{"formula": "RbHg₂InTe₄", "sg": "I222", "xc": "r2SCAN", "cell volume [Å³]": 635.5, "number of formula units Z": 2}
{"formula": "ordered Mg₀.₅Cd₀.₅Te", "sg": "P-4m2", "xc": "LAK", "cell volume [Å³]": 144.3, "number of atoms in the cell": 4}
{"formula": "IrPtB", "sg": "P-3m1", "xc": "r2SCAN+D4", "cell volume (Z = 2) [Å³]": 72.84, "volume per atom [Å³]": 12.14}
{"formula": "AlW₃O₈", "sg": "P-1", "xc": "r2SCAN+U", "cell volume (Z = 2) [Å³]": 256.3}
{"formula": "Pt3Ag5", "sg": "P4/mmm", "xc": "PET-MAD-S 1.6 (machine-learned potential)", "cell volume [Å³]": 132.3, "number of formula units Z": 1}
{"formula": "zirconium nitride", "sg": "P6₃/mmc", "xc": "PBE", "cell volume (Z = 2) [Å³]": 48.55, "volume per atom [Å³]": 12.14}
{"formula": "La₂PdNiBi₂", "sg": "P-6m2", "xc": "PBEsol", "cell volume (6 atoms) [Å³]": 149.6}
{"formula": "zinc-blende indium antimonide", "sg": "F-43m", "xc": "PBEsol", "cell volume (8 atoms) [Å³]": 277.6, "volume per atom [Å³]": 34.70}
{"formula": "ScU3Re8", "sg": "P3m1", "xc": "PBEsol", "cell volume (Z = 1) [Å³]": 209.6}
{"formula": "InGeTe", "sg": "R-3m", "xc": "PBEsol", "cell volume (hexagonal axes, 18 atoms) [Å³]": 554.2}
{"formula": "alpha-LiAlO2", "sg": "R-3m", "xc": "PBE", "cell volume (hexagonal axes) [Å³]": 100.6, "number of atoms in the cell": 12, "volume per atom [Å³]": 8.380}
{"formula": "anorpiment (arsenic trisulfide)", "sg": "P-1", "xc": "PET-OMat-S+D3(BJ) (machine-learned potential)", "cell volume (20 atoms) [Å³]": 472.0, "volume per atom [Å³]": 23.60}
{"formula": "cubic NaMn₇O₁₂", "xc": "r2SCAN+U", "cell volume (Z = 2) [Å³]": 392.8}
{"formula": "V₁₂GaSi₃", "sg": "Pmmm", "xc": "r2SCAN", "cell volume (16 atoms) [Å³]": 207.2}
{"formula": "ScRuNiZn", "sg": "F-43m", "xc": "PBEsol", "cell volume [Å³]": 221.7, "number of atoms in the cell": 16}
{"formula": "Au2AgNiIn2", "sg": "C2", "xc": "PET-OMat-S (machine-learned potential)", "cell volume (Z = 2) [Å³]": 225.7}
{"formula": "HfHg₂", "sg": "Fd-3m", "xc": "PBEsol", "cell volume (24 atoms) [Å³]": 501.1}
{"formula": "NaAlSeS", "sg": "Cc", "xc": "r2SCAN", "cell volume (Z = 4) [Å³]": 388.2}
{"formula": "Zn₂ZrN₂", "sg": "P-3m1", "xc": "PET-OMAD-S (machine-learned potential)", "cell volume (Z = 1) [Å³]": 61.46}
{"formula": "Ba2Sr2O3", "sg": "Cmm2", "xc": "r2SCAN", "cell volume [Å³]": 406.4, "number of atoms in the cell": 14, "volume per atom [Å³]": 29.03}
{"formula": "TiRhIn₅", "sg": "P4/mmm", "xc": "r2SCAN", "cell volume [Å³]": 146.7, "number of formula units Z": 1, "volume per atom [Å³]": 20.96}
{"formula": "ZnMnO₃", "sg": "R-3", "xc": "HSE06", "cell volume (hexagonal axes) [Å³]": 292.4, "number of formula units Z": 6}
{"formula": "VRuPt₂", "sg": "P4/mmm", "xc": "PET-OMat-S (machine-learned potential)", "cell volume [Å³]": 57.72, "number of atoms in the cell": 4, "volume per atom [Å³]": 14.43}
{"formula": "lithium ytterbium sulfide", "sg": "R-3m", "xc": "BEEF-vdW", "cell volume (hexagonal axes) [Å³]": 235.9, "number of formula units Z": 3}
{"formula": "TaW₂Ti₂", "sg": "I4/mmm", "xc": "PBEsol", "cell volume (10 atoms) [Å³]": 162.5, "volume per atom [Å³]": 16.25}
{"formula": "YAuSe₂", "sg": "R-3m", "xc": "LDA", "cell volume (hexagonal axes, 12 atoms) [Å³]": 337.4}
{"formula": "Tm₂CoGe₂", "sg": "C2/m", "xc": "r2SCAN", "cell volume [Å³]": 375.8, "number of formula units Z": 4, "volume per atom [Å³]": 18.79}
{"formula": "Fe₆Pd₅Ni", "sg": "Immm", "xc": "MACE-MPA-0 (machine-learned potential)", "cell volume (24 atoms) [Å³]": 327.2, "volume per atom [Å³]": 13.63}
{"formula": "bismuth indate", "sg": "R3c", "xc": "r2SCAN", "cell volume (hexagonal axes) [Å³]": 435.0, "number of atoms in the cell": 30, "volume per atom [Å³]": 14.50}
{"formula": "TmPtGa", "sg": "Pnma", "xc": "r2SCAN", "cell volume [Å³]": 225.1, "number of formula units Z": 4, "volume per atom [Å³]": 18.76}
{"formula": "Fr2PIBr4", "sg": "I4mm", "xc": "PBE0", "cell volume [Å³]": 699.1, "number of formula units Z": 2, "volume per atom [Å³]": 43.69}
{"formula": "Sc₂Zr₂CoNiZn₂", "sg": "I4mm", "xc": "r2SCAN", "cell volume (16 atoms) [Å³]": 273.1}